1. ZnCr₂F₁₂ in P1̄: r²SCAN + spin-orbit coupling magnetic polarization J (spin only) 0.13 T
2. NbWNi₁₄ in P4/mmm: r²SCAN + spin-orbit coupling magnetic polarization J (spin only) 0.25 T
3. Ni₅Ir in Cmmm: r²SCAN + spin-orbit coupling magnetic polarization J (spin only) 0.79 T
4. K₂FeF₆ in C2/m: r²SCAN + spin-orbit coupling magnetic polarization J (spin only) 0.37 T